With PBEsol, we obtain for RuMnYGe2 (F222, #22) (remark: another spin order may be lower) a magnetic moment of 2.70 μB/formula unit.

With r2SCAN+rVV10, we obtain for CaPu2Te4 (I-42d) a net magnetic moment of 10.00 μB per formula unit.

Calculations on CaLi2 (Fd-3m, #227) with r²SCAN yield a net moment of 0.00 μB/formula unit.

With r²SCAN, we obtain for V4SrCs2O12 (P4/mmm, #123) a net magnetic moment of 0.00 μB per formula unit.

Calculations on PdCoO4 (Imm2, #44) with r2SCAN+U yield a net magnetic moment of 3.0 μB/formula unit.

Calculations on InZn4Cu3Pd2 (P4/mmm, #123) with r²SCAN yield a net magnetic moment of 0.00 μB per formula unit.

With LDA, we obtain for IrRu (Pm-3m, #221) a total magnetic moment per formula unit of 0.29 μB.

Calculations on Sn2TiO6 (P-421m, #113) with r2SCAN+rVV10 yield a net moment of 0.00 μB/formula unit.

Calculations on Zr6CO (R32, #155) with r²SCAN yield a total magnetic moment of 0.00 μB/formula unit.

With r²SCAN, we obtain for anhydrous carnotite (VUKO6) a magnetic moment of 0.00 μB/formula unit.

With r²SCAN, we obtain for SrSiP2O8 (C2/m, #12) a total magnetic moment of 0.00 μB per formula unit.

With r²SCAN, we obtain for CsHgAlTe3 (C2/c) a total spin moment of 0.00 μB per formula unit.